Al3CuPt (space group No. 107) was studied in GGA-PBEsol, where its volume of the conventional unit cell (10 atoms) equals 142.1 Å³.
Within PET-OMAD-S (machine-learned potential), CdHgSeTe (space group No. 25) is found to have a unit cell volume of 125.6 Å³ and a number of formula units Z of 1.
Within MACE-MPA-0 (machine-learned potential), CdFeO2 (space group No. 47) (remark: doubtful) is found to have a unit cell volume (4 atoms) of 49.27 Å³.
Within SevenNet-l3i5 (machine-learned potential), CuPRh (space group No. 189) is found to have a cell volume of 114.0 Å³ and a number of atoms in the cell of 9.
InP6Sc2Y3 (space group No. 156) was studied in PET-OMAD-S (machine-learned potential), where its volume of the conventional unit cell (Z = 1) equals 245.8 Å³.
Within HISS, AlCd5Ir6 (space group No. 71) is found to have a unit cell volume of 380.3 Å³ and a number of formula units Z of 2.
InMgPdZr (space group No. 216) was studied in WC, where its unit cell volume equals 302.3 Å³ and its number of atoms in the cell equals 16.
LiNiPt2O6 (space group C2/m) was studied in r2SCAN+U, where its unit-cell volume equals 230.6 Å³, its number of atoms in the cell equals 20 and its volume per atom equals 11.53 Å³.
cubic lithium sulfide was studied in PBE+D3(BJ), where its conventional cell volume equals 177.2 Å³ and its number of formula units Z equals 4.
Within vdW-DF2, gallium nitride (GaN) (space group No. 187) (remark: doubtful: it relaxed to a cell whose proportions differ from the given one's by over 8%) is found to have a unit cell volume of 65.97 Å³ and a number of atoms in the cell of 4.
S2TeY2 (space group No. 71) was studied in HSE, where its unit cell volume equals 301.9 Å³ and its number of formula units Z equals 2.
Within PET-OMAD-S (machine-learned potential), AgBC4P3N (space group R3m) is found to have a unit-cell volume (hexagonal axes, Z = 3) of 743.4 Å³.